1. Bi₂LaLi₂Na (#164): r²SCAN+rVV10 net moment 0.00 μB/formula unit
2. K₂MgS₄Si (#5): HSEsol magnetic moment 0.00 μB per formula unit
3. Cd₂Cl₆Ru (#148): r²SCAN+rVV10 net magnetic moment 0.00 μB per formula unit
4. Cd₂O₄Si (#62): r²SCAN total spin moment per formula unit 0.00 μB